Simulation summary

According to r2SCAN+U, triclinic MnSnF₄ in P1̄, no. 2 has an average volume per atom of 15 A^3/atom.
According to r2SCAN+rVV10, monoclinic CsK(SH)₂ in Pm, no. 6 has an average volume of cesium atoms by Bader partitioning of 37.7 Å3, an average volume of potassium atoms by Bader partitioning of 24.7 Å3, an average volume of hydrogen atoms by Bader partitioning of 7.9 Å3 and an average volume of sulfur atoms by Bader partitioning of 39.9 Å3.
At the HSE06 level, rhombohedral Ra₃(AsO₄)₂ in R3̄m, no. 166 shows a calculated direct band gap of 6.04 eV, a bandgap calculated with spin–orbit coupling (SOC) of 5.74 eV and a calculated minimum direct band gap with spin-orbit coupling of 5.96 eV.
At the r2SCAN level, hexagonal Sc₃Cu₄Ge₂ in P6̄2m, no. 189 shows an incompressibility of 114 GPa.
According to HSE06, monoclinic Ba₃CaRh₂O₉ in C2/c, no. 15 has a calculated direct band gap of 0.88 eV.
According to r2SCAN, rhombohedral Sr₃Sc₄O₉ in R3, no. 146 has a largest component of the Pockels tensor of 5.13 pm/V, a maximum electro-optic figure of merit n³r of 43.1 pm/V and a largest n³r divided by the dielectric constant along the field of 0.79 pm/V.
At the HSE06 level, orthorhombic CaB₄O₇ in Cmcm, no. 63 (+3.6% biaxial strain in the (001) plane, other dimensions held) shows a calculated smallest valence-to-conduction band gap at the same k-point of 8.369 eV.
At the r2SCAN+rVV10 level, amorphous Si41Mg31Al28 oxide (remark: a learned potential made the glass) shows a harmonic specific heat at 100 K of 0.264 J/(g K), a harmonic specific heat at 150 K of 0.437 J/(g K), a harmonic specific heat at 200 K of 0.582 J/(g K), a harmonic specific heat at 250 K of 0.699 J/(g K), a harmonic specific heat at 300 K of 0.793 J/(g K) and a harmonic specific heat at 400 K of 0.928 J/(g K).
According to r2SCAN, the neutral Cd vacancy (VCd) in orthorhombic CdZn₃STe₃ in Pmm2, no. 25 (32-atom cell) has an average outward displacement of the defect's nearest neighbors of -0.300 Å and a maximum atomic displacement in the host lattice of 0.375 Å.
According to SevenNet-l3i5 (machine-learned potential), trigonal MgLaNi₂Ga₂ in P3̄m1, no. 164 has an enthalpy of formation of -0.5 eV atom⁻¹.
According to r2SCAN, a random alloy of Ca2Ga1.5Al0.5O5 in Ima2 has an average Ga–O nearest-neighbor distance of 1.94 Å and an average Al–O nearest-neighbor distance of 1.86 Å.
According to r2SCAN+rVV10, monoclinic Y₄MgSe₇ in Cm, no. 8 has a modulus of elasticity in shear of 33.1 GPa, a Young modulus of 85.3 GPa, a ν of 0.29, a crystal density of 5.18 g/cc, a modulus of hydrostatic compression of 67.2 GPa and a universal elastic anisotropy index of 0.35.
According to HSE06 + spin-orbit coupling, conduction electrons in triclinic Sr(AsF₆)F in P1̄, no. 2 has a thermopower S with 1e+18 carriers/cm³ at 600 K of -573 μV/K, a thermopower S with 1e+19 carriers/cm³ at 600 K of -376 μV/K, a thermopower S with 1e+20 carriers/cm³ at 600 K of -188 μV/K and a thermopower S with 1e+21 carriers/cm³ at 600 K of -55 μV/K.
At the r2SCAN level, the orthorhombic Na₃Au₂Pb(021) surface in Fmm2, no. 42 shows a surface formation energy of 0.4 J m-2.
At the r2SCAN+rVV10 level, BaCuBr4 in I-4m2 shows an energy above the convex hull of 124 meV per atom, an E_coh per atom of 3.41 eV atom⁻¹ and a crystal density of 4.01 g/cc.
According to SevenNet-l3i5 (machine-learned potential), 2H delafossite AuAlO₂ has an average volume per atom of 12 A^3/atom.